Al3FeO6 [R3] by r2SCAN+U -> net magnetisation per formula unit 0.00 μB
K2Ni2(PO4)3 [P212121] by r2SCAN (remark: the magnetic order is undecided) -> magnetic moment 0.00 μB per formula unit
Ir7Re [P4/mmm] by r2SCAN -> magnetic moment per formula unit 0.00 μB
AcCaO6Pu [P-31c] by r2SCAN+U -> total spin moment per formula unit 0.00 μB
Al4N5Y [R3m] by r2SCAN -> total magnetic moment per formula unit 0.00 μB
BiLiO6Si2 [C2/c] by r2SCAN -> total spin moment 0.00 μB per formula unit
AlHoTi2 [P63/mmc] by r2SCAN (remark: 4f moments left out; the magnetic order is undecided) -> total spin moment 0.77 μB per formula unit
Li4Mo3O11 [C2] by r2SCAN -> total spin moment 0.00 μB per formula unit